[r2SCAN+rVV10] hexagonal Mo3Sn7Se6 [#187]: volume of the conventional unit cell = 384.5 Å³, number of atoms in the cell = 16
[r2SCAN+rVV10] CdZnGa3As3Se2 [C2]: volume of the conventional unit cell = 942.0 Å³, number of formula units Z = 4, volume per atom = 23.55 Å³
[DFT (PBE)] ZrO2 [P42/nmc]: volume of the conventional unit cell (Z = 2) = 69.28 Å³, volume per atom = 11.55 Å³
[PBE+D3(BJ)] hexagonal ruthenium diselenide (RuSe2) [#194]: volume of the conventional unit cell (Z = 2) = 117.3 Å³
[DFT (r2SCAN)] monoclinic ordered In0.75Al0.125Ga0.125N [#8]: volume of the conventional unit cell = 458.4 Å³, number of atoms in the cell = 32
[DFT (r2SCAN)] orthorhombic TiZr2N2 [#71]: volume of the conventional unit cell (10 atoms) = 133.9 Å³, volume per atom = 13.39 Å³
[DFT (r2SCAN)] CeY2Nb3O12 [C2/c]: volume of the conventional unit cell (72 atoms) = 917.3 Å³
[DFT (PBEsol)] monoclinic HfZrSiPd [#6]: volume of the conventional unit cell (Z = 2) = 143.2 Å³